DFT results

Co$_4$IrS$_8$ (C2/m) | r2SCAN | D(E$_F$) 0.11 per eV per atom
MnIr$_4$Al$_3$ (Pmmm) | r2SCAN | D(E$_F$) 0.22 per eV per atom
Zr$_3$GeP (Cmcm) | r2SCAN | D(E$_F$) 0.66 per eV per atom
Ni$_6$ZnAl$_8$ (R$\bar{3}$) | r2SCAN | D(E$_F$) 0.26 per eV per atom
Sr2Au7Zn12 (P-6) | r2SCAN | D(E$_F$) 0.30 per eV per atom
ScTiGa$_2$ (P4/mmm) | r2SCAN | D(E$_F$) 0.36 per eV per atom
La$_6$Ni$_2$Ge (Immm) | r2SCAN | D(E$_F$) 0.89 per eV per atom
La5AsS4 (I4/mmm) | r2SCAN+rVV10 | D(E$_F$) 0.46 per eV per atom